ordered Ba3SbI1.5Br0.5 in #12 was studied in r2SCAN+rVV10, where its volume equals 42.3 Å3/atom.

Within r2SCAN, Mg2C in Fm-3m is found to have a volume of 13.3 Å3/atom.